Calculated properties

At the GW (G0W0 from r2SCAN) level, defect chalcopyrite Ga$_2$ZnSe$_4$ shows a theoretical band gap of 2.90 eV. In the lab, it shows a band gap of 2.2 eV (defect chalcopyrite, 298 K, approximate).
According to r2SCAN+rVV10, triclinic Ga$_3$AlLa$_4$O$_{12}$ in P-1, no. 2 has a theoretical band gap of 4.78 eV.
At the r2SCAN+U level, KPu2Br8 in P-1 shows a band centre from the Fermi level (filled shells, Br 4p) of -2.08 eV.
According to r2SCAN with HSE06 band edges, a Cr dopant on a Cu site (Cr$_{Cu}$) in 2H delafossite AlCuO$_2$ (at the chemical potential limit most favorable to the defect) has a formation energy with Fermi level at valence band top (charge +1) of 1.99 eV, a formation energy with Fermi level at valence band top (charge 0) of 3.43 eV and a formation energy with Fermi level at valence band top (charge -1) of 6.60 eV.
According to HSE06 hybrid DFT, NaGeCl3 in R3c (+2.25% biaxial strain in the (0001) plane, other dimensions held) has a theoretical smallest direct gap of 5.116 eV.
At the r2SCAN + SOC level, p-type carriers in monoclinic BaBr$_2$O$_6$ in C2/c, no. 15 (remark: The holes are so heavy that they may hop rather than move in bands, which the calculation assumes) shows a highest power factor over relaxation time (300 K) of 13 ×10¹⁰ W/(m K² s), a highest power factor over relaxation time (600 K) of 13 ×10¹⁰ W/(m K² s) and a highest power factor over relaxation time (900 K) of 12 ×10¹⁰ W/(m K² s).
According to r2SCAN+U and HSE06, triclinic MoV$_2$SiO$_6$ in P1, no. 1 (remark: signs depend on the cell's orientation) has a piezoelectric strain coefficient (d11) of -2.1 pC/N, a piezoelectric strain coefficient (d12) of 2.2 pC/N, a piezoelectric strain coefficient (d13) of 0.2 pC/N, a piezoelectric strain coefficient (d14) of -1.9 pC/N, a piezoelectric strain coefficient (d15) of 6.4 pC/N and a piezoelectric strain coefficient (d16) of -6.1 pC/N.
According to HSE06 hybrid DFT, TiMo15 in Pm-3m (remark: doubtful) has a density of states within about 0.4 eV of the Fermi level of 0.398 states/eV per atom.
At the r2SCAN meta-GGA level, orthorhombic SnPt$_2$Ba in Pnma, no. 62 shows a field gradient Vzz (Ba) of -5.57 ×10²¹ V/m², a field gradient's asymmetry (Ba) of 0.42, a quadrupole coupling size (Ba) of 31.8 MHz, a highest NQR line (Ba) of 16.3 MHz, a field gradient Vzz (Sn) of -10.4 ×10²¹ V/m² and a field gradient's asymmetry (Sn) of 0.85.
At the r2SCAN+U+rVV10 level, monoclinic TcCu$_2$CsI$_8$ in C2/m, no. 12 shows a mean Bader basin volume (Cs) of 41.8 Å³, a mean Bader basin volume (Cu) of 16.3 Å³, a mean Bader basin volume (Tc) of 16.1 Å³ and a mean Bader basin volume (I) of 42.6 Å³.
According to PBEsol + SOC, tetragonal Al$_2$Pt$_5$Y in I4/mmm, no. 139 has a plasma energy of 3.8 eV, a root mean square Fermi speed of 0.65 ×10⁶ m/s, a states of both spins at Fermi level of 0.20 per eV per atom, an electron phonon coupling lambda of 0.16, a transport electron phonon coupling of 0.16 and a phonon energy below which half of the transport coupling lies of 12 meV.
At the DFT-LDA level, tetragonal Al$_2$CuTi in P4/mmm, no. 123 shows a lowest optical phonon at the zone centre (negative if imaginary) of 163.7 cm⁻¹.
According to HSE06 + SOC, electron transport in Rh2UO6 in P42/mnm (remark: The electrons are so heavy that they may hop rather than move in bands, which the calculation assumes) has a Seebeck coefficient at 600 K (doping 1e+18 per cm³) of -815 μV/K, a Seebeck coefficient at 600 K (doping 1e+19 per cm³) of -617 μV/K, a Seebeck coefficient at 600 K (doping 1e+20 per cm³) of -418 μV/K and a Seebeck coefficient at 600 K (doping 1e+21 per cm³) of -217 μV/K.
At the PET-OMAD-S (machine-learned potential) level, SiSeS in I212121 shows a bulk modulus of 25 GPa.
At the r2SCAN meta-GGA level, Pd6InO8 in Fm-3m (remark: metallic, and in good metals electrons carry most of the heat) shows a bulk over shear modulus of 4.33, a longitudinal sound speed of 5.59 km/s, a transverse sound speed of 2.35 km/s, a mean sound speed of 2.66 km/s, a Debye temperature of 325 K and a minimum lattice thermal conductivity of 0.97 W/(m K).
According to r2SCAN meta-GGA, Sr2BeSi2O7 in P-421m has an elastic constant (C11) of 199 GPa, an elastic constant (C12) of 77.2 GPa, an elastic constant (C13) of 66.9 GPa, an elastic constant (C33) of 194 GPa, an elastic constant (C44) of 55.6 GPa and an elastic constant (C66) of 80.2 GPa.